{"formula": "Mg2Tl", "sg": "P-62m", "xc": "DFT-r2SCAN", "interband ε2 (3 eV)": 10, "interband ε2 (5 eV)": 1.7}
{"formula": "tetragonal Au4MgSi3Y2", "sg": "P-4m2, no. 115", "xc": "DFT-r2SCAN", "interband ε2 (3 eV)": 13, "interband ε2 (5 eV)": 8.0}
{"formula": "cubic Rh4Sb4Sr3", "sg": "I-43m, no. 217", "xc": "DFT-r2SCAN", "interband ε2 (0.5 eV)": 36, "interband ε2 (0.75 eV)": 38, "interband ε2 (1 eV)": 28, "interband ε2 (1.25 eV)": 25, "interband ε2 (1.5 eV)": 20, "interband ε2 (2 eV)": 13}
{"formula": "marcasite-type platinum dibismuthide", "xc": "r2SCAN+rVV10", "interband ε2 (0.5 eV)": 32, "interband ε2 (0.75 eV)": 42, "interband ε2 (1 eV)": 36, "interband ε2 (1.25 eV)": 31, "interband ε2 (1.5 eV)": 32, "interband ε2 (2 eV)": 30}
{"formula": "monoclinic La2N5Nb2", "sg": "C2/m, no. 12", "xc": "DFT-r2SCAN", "interband ε2 (3 eV)": 5.8, "interband ε2 (5 eV)": 9.2}
{"formula": "La3Al2Ge4", "sg": "C2/m", "xc": "DFT-r2SCAN", "interband ε2 (3 eV)": 18, "interband ε2 (5 eV)": 8.5}
{"formula": "hexagonal NdPtSn", "sg": "P-62m, no. 189", "xc": "DFT-r2SCAN", "interband ε2 (0.5 eV)": 14, "interband ε2 (0.75 eV)": 11, "interband ε2 (1 eV)": 19, "interband ε2 (1.25 eV)": 27, "interband ε2 (1.5 eV)": 27, "interband ε2 (2 eV)": 24}
{"formula": "orthorhombic LaNiSn", "sg": "Pnma, no. 62", "xc": "DFT-r2SCAN", "interband ε2 (3 eV)": 15, "interband ε2 (5 eV)": 8.3}
{"formula": "rhombohedral MgPdY4Zn2", "sg": "R-3m, no. 166", "xc": "DFT-r2SCAN", "interband ε2 (3 eV)": 9.2, "interband ε2 (5 eV)": 7.0}
{"formula": "orthorhombic TaTi3", "sg": "Pmm2, no. 25", "xc": "DFT-r2SCAN", "interband ε2 (3 eV)": 19, "interband ε2 (5 eV)": 10}
{"formula": "orthorhombic Al2La3Sr", "sg": "Pmc21, no. 26", "xc": "DFT-r2SCAN", "interband ε2 (3 eV)": 9.3, "interband ε2 (5 eV)": 4.7}
{"formula": "orthorhombic Au2YZn", "sg": "Pnma, no. 62", "xc": "DFT-r2SCAN", "interband ε2 (3 eV)": 9.4, "interband ε2 (5 eV)": 7.5}
{"formula": "Ba3Mg4Ge4", "sg": "Immm", "xc": "DFT-r2SCAN", "interband ε2 (3 eV)": 20, "interband ε2 (5 eV)": 6.0}
{"formula": "tetragonal AgGaIn4", "sg": "I4/mcm, no. 140", "xc": "DFT-r2SCAN", "interband ε2 (3 eV)": 6.5, "interband ε2 (5 eV)": 1.5}
{"formula": "UCo2Ge2", "sg": "I4/mmm", "xc": "DFT-r2SCAN", "interband ε2 (3 eV)": 9.2, "interband ε2 (5 eV)": 11}
{"formula": "tetragonal Au3Ca2Ge4Zn", "sg": "P-4m2, no. 115", "xc": "DFT-r2SCAN", "interband ε2 (3 eV)": 14, "interband ε2 (5 eV)": 6.1}
{"formula": "UAsSe", "sg": "P4/nmm", "xc": "DFT-r2SCAN", "interband ε2 (3 eV)": 9.0, "interband ε2 (5 eV)": 10}
{"formula": "tetragonal AuSb3Zr2", "sg": "P-4m2, no. 115", "xc": "DFT-r2SCAN", "interband ε2 (0.5 eV)": 29, "interband ε2 (0.75 eV)": 33, "interband ε2 (1 eV)": 27, "interband ε2 (1.25 eV)": 18, "interband ε2 (1.5 eV)": 21, "interband ε2 (2 eV)": 14}
{"formula": "orthorhombic B4ErV", "sg": "Pbam, no. 55", "xc": "DFT-r2SCAN", "interband ε2 (3 eV)": 13, "interband ε2 (5 eV)": 9.3}
{"formula": "orthorhombic Ag3GaIn2", "sg": "Cmcm, no. 63", "xc": "DFT-r2SCAN", "interband ε2 (0.5 eV)": 60, "interband ε2 (0.75 eV)": 46, "interband ε2 (1 eV)": 41, "interband ε2 (1.25 eV)": 33, "interband ε2 (1.5 eV)": 28, "interband ε2 (2 eV)": 17}
{"formula": "tetragonal AgCa2Pt4Sb3", "sg": "P-4m2, no. 115", "xc": "DFT-r2SCAN", "interband ε2 (0.5 eV)": 43, "interband ε2 (0.75 eV)": 25, "interband ε2 (1 eV)": 21, "interband ε2 (1.25 eV)": 17, "interband ε2 (1.5 eV)": 19, "interband ε2 (2 eV)": 10}
{"formula": "tetragonal Ca2Mg2Sr", "sg": "P4/mbm, no. 127", "xc": "DFT-r2SCAN", "interband ε2 (0.5 eV)": 80, "interband ε2 (0.75 eV)": 41, "interband ε2 (1 eV)": 31, "interband ε2 (1.25 eV)": 17, "interband ε2 (1.5 eV)": 10, "interband ε2 (2 eV)": 8.2}
{"formula": "orthorhombic GaLaNNi2", "sg": "Cmcm, no. 63", "xc": "DFT-r2SCAN", "interband ε2 (3 eV)": 8.1, "interband ε2 (5 eV)": 6.1}
{"formula": "tetragonal AlCu3", "sg": "P4/mmm, no. 123", "xc": "DFT-r2SCAN", "interband ε2 (0.5 eV)": 27, "interband ε2 (0.75 eV)": 24, "interband ε2 (1 eV)": 26, "interband ε2 (1.25 eV)": 14, "interband ε2 (1.5 eV)": 9.1, "interband ε2 (2 eV)": 4.7}